Calculated properties

RhAl₇ (P4/mmm) by PBEsol+DMFT → electronic heat capacity coefficient γ 6.336 mJ/(mol K²)
Ba₂ZrSnO₆ (I4/m) by PET-OMAD-S (machine-learned potential) → entropy at 298.15 K 249.5 J/(mol K)
NaCl-type strontium monoxide (SrO) by DFT-LDA → mean linear thermal expansion coefficient at 300 K 11.36 10⁻⁶/K, mean Grüneisen parameter at 300 K 1.577, heat capacity at constant pressure at 300 K 45.28 J/(mol K), entropy at 298.15 K 53.04 J/(mol K); vs expt.: linear thermal expansion coefficient 13.9 10⁻⁶/K (293 to 1473 K), Grüneisen parameter 1.74, heat capacity 45.03 J/(mol K) (298 K), standard entropy 54.4 J/(mol K) (298 K)
MnGa2Se4 (I-4) by r2SCAN meta-GGA → vibrational entropy (50 K) 35.0 J/(mol K), vibrational entropy (100 K) 94.5 J/(mol K), vibrational entropy (200 K) 189.0 J/(mol K), vibrational entropy (298 K) 253.4 J/(mol K), vibrational entropy (600 K) 371.7 J/(mol K), vibrational entropy (1000 K) 459.9 J/(mol K)
hcp calcium metal (Ca) (P6₃/mmc) by PET-OMAD-S (machine-learned potential) → entropy at 298.15 K 42.35 J/(mol K); vs expt.: Ca (fcc, Fm-3m): standard entropy 41.6 J/(mol K) (298 K)
BaZnSi (P6₃/mmc) by r2SCAN meta-GGA → energy above hull 0.0 meV/atom, cohesive energy 3.19 eV/atom, states at Fermi level 0.23 per eV per atom, unenhanced Sommerfeld coefficient 1.65 mJ/(mol K²), density 4.76 g/cm³
Sc₃ZrCo₂ (Pmc2₁) by r2SCAN meta-GGA → energy above hull 112 meV/atom, cohesive energy 4.66 eV/atom, states at Fermi level 0.92 per eV per atom, unenhanced Sommerfeld coefficient 13.02 mJ/(mol K²), density 5.22 g/cm³
MgCd4S5 (I-4) by r2SCAN+rVV10 → isochoric heat capacity (50 K) 79 J/(mol K), isochoric heat capacity (100 K) 141 J/(mol K), isochoric heat capacity (200 K) 207 J/(mol K), isochoric heat capacity (298 K) 228 J/(mol K), isochoric heat capacity (600 K) 244 J/(mol K), isochoric heat capacity (1000 K) 247 J/(mol K)